First-principles data

| Formula | Symmetry | Functional | Remark | Result |
|---|---|---|---|---|
| Sr4CoAg3 | R-3m | PET-OMat-S (machine-learned potential) | not the ground state | isotropic shear modulus μ (Hill approximation) 13.60 GPa; VRH Young's modulus 34.79 GPa; elastic stiffness coefficient c11 44.33 GPa; elastic stiffness coefficient c12 18.05 GPa; elastic stiffness coefficient c13 16.47 GPa; elastic stiffness coefficient c33 45.66 GPa |
| tetragonal beryllium silver tin selenide (BeAg2SnSe4) | No. 82 | MACE-MPA-0 (machine-learned potential) | - | isotropic shear modulus μ (Hill approximation) 16.36 GPa; VRH Young's modulus 44.05 GPa; elastic stiffness coefficient c11 62.79 GPa; elastic stiffness coefficient c12 42.11 GPa; elastic stiffness coefficient c13 40.43 GPa; elastic stiffness coefficient c33 58.87 GPa |
| orthorhombic intermetallic Co2Ir6Ni | No. 69 | PET-OMat-S (machine-learned potential) | - | isotropic shear modulus μ (Hill approximation) 167.8 GPa; VRH Young's modulus 416.5 GPa; Hill-averaged Poisson ratio 0.241; longitudinal sound velocity v_l (polycrystalline) 5.173 km s⁻¹; polycrystalline transverse sound velocity 3.023 km s⁻¹; Debye temperature (elastic) 420.6 K |
| tetragonal Ni7GeAs2 | No. 139 | MACE-MPA-0 (machine-learned potential) | - | isotropic shear modulus μ (Hill approximation) 51.10 GPa; VRH Young's modulus 139.2 GPa; elastic stiffness coefficient c11 225.3 GPa; elastic stiffness coefficient c12 121.8 GPa; elastic stiffness coefficient c13 157.1 GPa; elastic stiffness coefficient c33 193.8 GPa |
| tetragonal intermetallic CoPt3Ni12 | No. 123 | PET-OMat-S (machine-learned potential) | - | isotropic shear modulus μ (Hill approximation) 89.59 GPa; VRH Young's modulus 234.4 GPa; elastic stiffness coefficient c11 280.2 GPa; elastic stiffness coefficient c12 164.4 GPa; elastic stiffness coefficient c13 166.1 GPa; elastic stiffness coefficient c33 280.9 GPa |
| Ag2ZnCl4 | I-4 | PET-OMAD-S (machine-learned potential) | - | isotropic shear modulus μ (Hill approximation) 5.25 GPa; VRH Young's modulus 13.92 GPa; elastic stiffness coefficient c11 21.31 GPa; elastic stiffness coefficient c12 16.13 GPa; elastic stiffness coefficient c13 9.49 GPa; elastic stiffness coefficient c33 13.73 GPa |
| tetragonal indium gallium aluminum phosphide (In4GaAl3P8) | No. 115 | PET-OMat-S (machine-learned potential) | - | isotropic shear modulus μ (Hill approximation) 37.55 GPa; VRH Young's modulus 95.59 GPa; elastic stiffness coefficient c11 128.5 GPa; elastic stiffness coefficient c12 30.09 GPa; elastic stiffness coefficient c13 52.93 GPa; elastic stiffness coefficient c33 102.4 GPa |
| LuInC3N6 | R3 | MACE-MPA-0 (machine-learned potential) | - | isotropic shear modulus μ (Hill approximation) 28.94 GPa; VRH Young's modulus 78.62 GPa; elastic stiffness coefficient c11 99.91 GPa; elastic stiffness coefficient c12 55.95 GPa; elastic stiffness coefficient c13 89.37 GPa; elastic stiffness coefficient c33 298.6 GPa |
| tetragonal intermetallic Y6Pd2Li3Ag | No. 107 | MACE-MPA-0 (machine-learned potential) | - | isotropic shear modulus μ (Hill approximation) 23.34 GPa; VRH Young's modulus 59.78 GPa; Γ-point frequency of the computational cell's topmost phonon branch 296.4 1/cm; mixing energy relative to Y3PdAg2 and Y3PdLi2 in the P4/mmm structure -6.549 meV atom⁻¹; Hill-averaged Poisson ratio 0.281; longitudinal sound velocity v_l (polycrystalline) 3.887 km s⁻¹ |
| cubic LuSr2PO6 | No. 225 | SevenNet-0 (machine-learned potential) | - | isotropic shear modulus μ (Hill approximation) 88.48 GPa; VRH Young's modulus 228.9 GPa; Hill-averaged Poisson ratio 0.294; longitudinal sound velocity v_l (polycrystalline) 6.808 km s⁻¹; polycrystalline transverse sound velocity 3.679 km s⁻¹; Debye temperature (elastic) 532.2 K |
| tetragonal intermetallic UMo4Al8 | No. 139 | MACE-MPA-0 (machine-learned potential) | - | isotropic shear modulus μ (Hill approximation) 61.47 GPa; VRH Young's modulus 157.4 GPa; elastic stiffness coefficient c11 250.2 GPa; elastic stiffness coefficient c12 54.64 GPa; elastic stiffness coefficient c13 61.71 GPa; elastic stiffness coefficient c33 220.3 GPa |
| monoclinic intermetallic PdHgCu3 | No. 15 | MACE-MPA-0 (machine-learned potential) | - | isotropic shear modulus μ (Hill approximation) 34.52 GPa; VRH Young's modulus 94.69 GPa; Hill-averaged Poisson ratio 0.371; longitudinal sound velocity v_l (polycrystalline) 3.850 km s⁻¹; polycrystalline transverse sound velocity 1.742 km s⁻¹; Debye temperature (elastic) 239.7 K |